## Na3Mn2SbO6 (space group C2/m), (131) face
r2SCAN results
remark: with the H2O split
adsorption energy of H2O on a metal or metalloid ion: -0.77 eV
adsorption energy of CO on a metal or metalloid ion less that of H2O: 0.56 eV